Simulation summary

| Formula | Space group | Theory | Cell volume per atom [A^3/atom] |
|---|---|---|---|
| PtSbTe | #198 | GGA-PBE | 24.4 |